Calculated properties

Within DFT (r2SCAN), KCu2S2 in P-3m1 is found to have a lowest intraband plasma frequency over all polarization directions of 1.07 eV, an intraband plasma frequency maximised over crystal directions of 2.97 eV, an rms Fermi velocity of 2.54 10⁵ m/s, a ρλ product of 20.8 10⁻¹⁶ Ω m², a resistivity–mean free path product along the most favorable axis of 14.9 10⁻¹⁶ Ω m² and a resistivity scaling figure of merit ρ0 × λ (worst axis) of 96.9 10⁻¹⁶ Ω m². HfWRe in Cmcm was studied in DFT (r2SCAN), where its lowest intraband plasma frequency over all polarization directions equals 3.76 eV, its intraband plasma frequency maximised over crystal directions equals 3.82 eV, its rms Fermi velocity equals 4.11 10⁵ m/s, its ρλ product equals 14.9 10⁻¹⁶ Ω m², its resistivity–mean free path product along the most favorable axis equals 14.3 10⁻¹⁶ Ω m² and its resistivity scaling figure of merit ρ0 × λ (worst axis) equals 15.4 10⁻¹⁶ Ω m². Within DFT-PBEsol, Zr7N in R-3 is found to have a lowest intraband plasma frequency over all polarization directions of 3.13 eV, an intraband plasma frequency maximised over crystal directions of 3.42 eV, an rms Fermi velocity of 2.54 10⁵ m/s, a ρλ product of 12.2 10⁻¹⁶ Ω m², a resistivity–mean free path product along the most favorable axis of 11.6 10⁻¹⁶ Ω m² and a resistivity scaling figure of merit ρ0 × λ (worst axis) of 13.4 10⁻¹⁶ Ω m². LuRh3B2 in P6/mmm was studied in DFT-PBEsol, where its lowest intraband plasma frequency over all polarization directions equals 2.71 eV, its intraband plasma frequency maximised over crystal directions equals 7.59 eV, its rms Fermi velocity equals 5.80 10⁵ m/s, its ρλ product equals 12.6 10⁻¹⁶ Ω m², its resistivity–mean free path product along the most favorable axis equals 5.6 10⁻¹⁶ Ω m² and its resistivity scaling figure of merit ρ0 × λ (worst axis) equals 32.7 10⁻¹⁶ Ω m². Na2Au in I4/mcm was studied in DFT (r2SCAN), where its lowest intraband plasma frequency over all polarization directions equals 4.36 eV, its intraband plasma frequency maximised over crystal directions equals 7.83 eV, its rms Fermi velocity equals 10.47 10⁵ m/s, its ρλ product equals 16.2 10⁻¹⁶ Ω m², its resistivity–mean free path product along the most favorable axis equals 9.7 10⁻¹⁶ Ω m² and its resistivity scaling figure of merit ρ0 × λ (worst axis) equals 24.6 10⁻¹⁶ Ω m². Within DFT (r2SCAN), LaRu2P2 in I4/mmm is found to have a lowest intraband plasma frequency over all polarization directions of 3.91 eV, an intraband plasma frequency maximised over crystal directions of 5.18 eV, an rms Fermi velocity of 4.89 10⁵ m/s, a ρλ product of 13.7 10⁻¹⁶ Ω m², a resistivity–mean free path product along the most favorable axis of 9.2 10⁻¹⁶ Ω m² and a resistivity scaling figure of merit ρ0 × λ (worst axis) of 18.2 10⁻¹⁶ Ω m². Within DFT (r2SCAN), La2PBr2 in P-3m1 is found to have a lowest intraband plasma frequency over all polarization directions of 0.48 eV, an intraband plasma frequency maximised over crystal directions of 3.53 eV, an rms Fermi velocity of 5.55 10⁵ m/s, a ρλ product of 32.9 10⁻¹⁶ Ω m², a resistivity–mean free path product along the most favorable axis of 22.1 10⁻¹⁶ Ω m² and a majority-minus-minority spin polarisation of the current of 0.0 %. Within DFT-PBE, ordered Hf0.5Ti0.5Re in Fm-3m is found to have a lowest intraband plasma frequency over all polarization directions of 7.31 eV, an intraband plasma frequency maximised over crystal directions of 7.31 eV, an rms Fermi velocity of 6.99 10⁵ m/s, a ρλ product of 6.9 10⁻¹⁶ Ω m², a resistivity–mean free path product along the most favorable axis of 6.9 10⁻¹⁶ Ω m² and a resistivity scaling figure of merit ρ0 × λ (worst axis) of 6.9 10⁻¹⁶ Ω m². Y3Ag5 in P-62m was studied in DFT (r2SCAN), where its lowest intraband plasma frequency over all polarization directions equals 3.07 eV, its intraband plasma frequency maximised over crystal directions equals 3.78 eV, its rms Fermi velocity equals 3.83 10⁵ m/s, its ρλ product equals 19.8 10⁻¹⁶ Ω m², its resistivity–mean free path product along the most favorable axis equals 15.0 10⁻¹⁶ Ω m² and its resistivity scaling figure of merit ρ0 × λ (worst axis) equals 23.6 10⁻¹⁶ Ω m². Fe2B7 in C2/m was studied in DFT (r2SCAN), where its lowest intraband plasma frequency over all polarization directions equals 1.12 eV, its intraband plasma frequency maximised over crystal directions equals 2.49 eV, its rms Fermi velocity equals 2.80 10⁵ m/s, its ρλ product equals 37.8 10⁻¹⁶ Ω m², its resistivity–mean free path product along the most favorable axis equals 25.2 10⁻¹⁶ Ω m² and its resistivity scaling figure of merit ρ0 × λ (worst axis) equals 109.3 10⁻¹⁶ Ω m².